- cesium tin chloride (Cs₂SnCl₆) in I4/mmm, #139, starting from the P21/c structure: vdW-DF-cx ΔE (vs. Fm-3m phase) 0.00 meV/atom